First-principles data

compound & space group & case & theory & result \\
\hline
(01$\bar{1}$2) shandite-type Rh$_3$Sn$_2$S$_2$ surface & - & S-terminated, with 2 Rh beneath and, on the other side, RhSn$_2$-terminated, with S beneath & DFT-r2SCAN & γ$_{avg}$ 0.86 J/m2; average tensile surface stress (τ$_{11}$ + τ$_{22}$)/2 0.7 N/m \\
(100) Tb$_2$RuB$_6$ surface & Pbam, no. 55 & terminated by Tb (out of TbB), with B and TbB beneath and, on the other side, B-terminated, with B (out of TbB) and B beneath & DFT-r2SCAN & γ$_{avg}$ 2.78 J/m2; average tensile surface stress (τ$_{11}$ + τ$_{22}$)/2 1.8 N/m \\
(001) Sc$_4$Pd$_3$Cu surface & P4/mmm, no. 123 & Sc-terminated, with Pd, Sc, Pd, Sc and Cu beneath and, on the other side, Pd-terminated, with Sc and Cu beneath & DFT-r2SCAN & γ$_{avg}$ 1.65 J/m2; average tensile surface stress (τ$_{11}$ + τ$_{22}$)/2 0.7 N/m \\
(110) ordered ZnSn$_{0.5}$Ge$_{0.5}$P$_2$ surface & I$\bar{4}$, no. 82 & P-terminated, with ZnGe beneath and, on the other side, ZnSnP$_2$-terminated, with P beneath & DFT-r2SCAN & γ$_{avg}$ 0.85 J/m2; bulk CBM minus lowest unoccupied surface-state energy 0.67 eV; average tensile surface stress (τ$_{11}$ + τ$_{22}$)/2 0.6 N/m \\
Ag3CrF7 & Cm & (001) surface, ending in F over 2 Ag and, on the other side, ending in 2 F over F & DFT-r2SCAN & γ$_{avg}$ 0.38 J/m2; average tensile surface stress (τ$_{11}$ + τ$_{22}$)/2 0.6 N/m \\
(0001) Zr$_6$MnSe$_2$ surface & P$\bar{6}$2m, no. 189 & Zr$_3$Mn-terminated, with Zr$_3$Se$_2$ beneath and, on the other side, Zr$_3$Se$_2$-terminated, with Zr$_3$Mn beneath & DFT-r2SCAN & γ$_{avg}$ 1.58 J/m2; average tensile surface stress (τ$_{11}$ + τ$_{22}$)/2 1.2 N/m \\
(111) D03-ordered triiron aluminide surface & - & Fe-terminated, with Fe and Al beneath and, on the other side, Fe-terminated, with Al beneath & DFT-r2SCAN & γ$_{avg}$ 2.48 J/m2; average tensile surface stress (τ$_{11}$ + τ$_{22}$)/2 0.0 N/m \\
(0001) Sc$_3$Mg$_3$Rh$_2$ surface & P$\bar{6}$2m, no. 189 & terminated by 3 Sc, with Mg$_3$Rh$_2$ beneath and, on the other side, Mg$_3$Rh$_2$-terminated, with 3 Sc beneath & DFT-r2SCAN & γ$_{avg}$ 1.26 J/m2; average tensile surface stress (τ$_{11}$ + τ$_{22}$)/2 1.7 N/m \\